| compound | symmetry | theory | remark | result |
|---|---|---|---|---|
| Ca2Th2Ge3 | I213 | r2SCAN meta-GGA | - | crystal density 6.63 g/cm3; signed distance to the hull of all other phases (positive above) 83 meV per atom; cohesive energy Ec 4.70 eV per atom; N(EF) 0.02 per eV per atom |
| amorphous Ti58Hf31Sr11 oxide | - | r2SCAN+rVV10 | a learned potential made the glass | mass per unit volume 5.723 g/cm3; E 110.979 GPa; mean cationic coordination number ⟨CN⟩ 6.019; mean bond length ⟨d⟩ 2.085 Å; formation energy -3.466 eV per atom |
| As–Sb–Se glass (28 at.% As, 20 at.% Sb and 52 at.% Se) | - | a learned potential | - | density (d) 4.716 g/cm3; atomic density (N) 32.876 atoms/nm³; average coordination number 2.548 |
| amorphous Al93Si7 oxide | - | r2SCAN+rVV10 | a learned potential made the glass | volumetric mass density 3.18 g/cm3 |
| Nb9O21(AsO4) | C2 | r2SCAN meta-GGA | - | crystal density 4.59 g/cm3; signed distance to the hull of all other phases (positive above) -13 meV per atom; cohesive energy Ec 6.51 eV per atom |
| ordered LiVSe1.5S0.5 | P3m1 | DFT (PBEsol) | - | crystal density 5.035 g/cm3; mean distance to the closest neighbouring atom 2.478 Å; lattice constant a 3.330 Å; unit-cell edge length c 13.22 Å; average V-site bond length (6 nearest neighbors) 2.455 Å |
| HfLaAlOx glass (Hf:La:Al = 58:27:15) | - | r2SCAN+rVV10 | a learned potential made the glass | mass per unit volume 7.754 g/cm3; E 126.892 GPa; mean cationic coordination number ⟨CN⟩ 6.284; mean bond length ⟨d⟩ 2.198 Å; formation energy -3.688 eV per atom |
| YZrPSe | R3m | r2SCAN meta-GGA | - | crystal density 5.601 g/cm3; mean distance to the closest neighbouring atom 2.690 Å; lattice constant a 3.831 Å; unit-cell edge length c 20.30 Å; average Y-site bond length (6 nearest neighbors) 2.863 Å |